Ca2Pb in Pnma
functional: GGA-PBE
ρ_calc: 4.80 g/cm³
decomposition energy ΔEd (compound minus competing phases): -78 meV/atom
cohesive energy: 2.81 eV/atom
total DOS at the Fermi energy: 0.04 per eV per atom

SrCuTeF in P4/nmm
functional: r²SCAN
ρ_calc: 5.98 g/cm³
decomposition energy ΔEd (compound minus competing phases): 6 meV/atom
cohesive energy: 4.33 eV/atom